Calculated properties

According to MACE-MPA-0 (machine-learned potential), Cr4N (space group Cmmm) has a unit cell volume (10 atoms) of 104.2 Å³. At the PBE+U level, monoclinic Ag2NiF5 (space group C2/c) shows a cell volume V of 439.0 Å³, a number of atoms in the cell of 32 and a volume per atom of 13.72 Å³. At the DFT (r2SCAN) level, TaMoO (space group Cmc21) shows a conventional cell volume of 2176 Å³ and a number of formula units Z of 52. According to PET-OMat-S (machine-learned potential), rhombohedral BaNiCu2 (space group R3m) has a conventional cell volume (hexagonal axes) of 252.4 Å³ and a number of formula units Z of 3. At the DFT (r2SCAN) level, triclinic CoSc2VN4 (space group P-1) shows a unit cell volume of 529.9 Å³ and a number of atoms in the cell of 48. At the r²SCAN+rVV10 level, triclinic C7H15N3O6 (space group P1) shows a unit cell volume of 251.1 Å³ and a number of formula units Z of 1. At the MACE-MPA-0 (machine-learned potential) level, Ni2AuAg3Pd6In3 (space group Cm) shows a unit-cell volume (30 atoms) of 511.4 Å³. At the r²SCAN+U level, hexagonal K3VF5 (space group P6_3/mcm) shows a conventional cell volume of 282.4 Å³, a number of formula units Z of 2 and a volume per atom of 15.69 Å³. According to DFT (r2SCAN), monoclinic WNbCN (space group Pm) has a cell volume V of 92.73 Å³ and a number of atoms in the cell of 8. According to MACE-MPA-0 (machine-learned potential), tetragonal Ge3SnTi2O9 (space group P4/mmm) has a unit cell volume (Z = 1) of 184.1 Å³. According to DFT (r2SCAN), rhombohedral Al3O3(PO4) (space group R3m) has a cell volume V (hexagonal axes) of 334.3 Å³ and a number of atoms in the cell of 33. According to DFT (r2SCAN), tetragonal CuAlN (space group I-42d) has a unit cell volume of 277.4 Å³ and a number of atoms in the cell of 24. According to DFT (r2SCAN), tetragonal BaNi2Si2 (space group I4/mmm) has a conventional cell volume (Z = 2) of 194.6 Å³. At the PET-OMAD-S (machine-learned potential) level, KGaS2 (space group C2/c) shows a unit-cell volume of 419.6 Å³ and a number of atoms in the cell of 16. According to MACE-MPA-0 (machine-learned potential), YTaO4 (space group Pmn21) has a cell volume V of 155.4 Å³ and a number of atoms in the cell of 12. According to SCAN, tetragonal HfInSe (space group P4/nmm) has a unit cell volume of 125.7 Å³ and a number of atoms in the cell of 6. According to Stillinger-Weber (force field), CdHg2SeTe2 (space group P3m1) has a unit-cell volume of 190.0 Å³ and a number of atoms in the cell of 6. According to DFT (r2SCAN), monoclinic MnTi15S32 (space group Cm) has a cell volume of 1884 Å³ and a number of formula units Z of 2. At the DFT (r2SCAN) level, rhombohedral SrCaBN2Cl (space group R3m) shows a conventional cell volume (hexagonal axes) of 344.0 Å³ and a number of formula units Z of 3. At the DFT (r2SCAN) level, Sr3Nb2O7 (space group I4/mmm) shows a unit cell volume (24 atoms) of 335.8 Å³. According to r²SCAN+rVV10, Cs4Au3I13 (space group Im-3) has a unit-cell volume of 1731 Å³ and a number of formula units Z of 2. According to DFT (PBEsol), rutile tin dioxide has a cell volume of 73.28 Å³, a number of formula units Z of 2 and a volume per atom of 12.21 Å³. According to PBE+D3(BJ), orthorhombic CsRbSr2Cl6 (space group Amm2) has a unit-cell volume (20 atoms) of 660.6 Å³. At the r²SCAN+SOC level, cubic UCu5 (space group F-43m) shows a conventional cell volume of 336.2 Å³, a number of atoms in the cell of 24 and a volume per atom of 14.01 Å³.